{"formula": "NbC/InGaAs₂(110) Schottky junction", "xc": "r²SCAN with HSE06 band edges", "remark": "this method failed a lab check: a barrier's change between two contacts on one III–V crystal; this method failed a lab check: a barrier's change between two nitrides or other such compounds on Si or Ge", "electron barrier [eV]": -0.247, "hole barrier [eV]": 0.766}
{"formula": "(100) magnesium metaborate surface", "sg": "#15", "xc": "r²SCAN", "surface ionization energy [eV]": 7.15}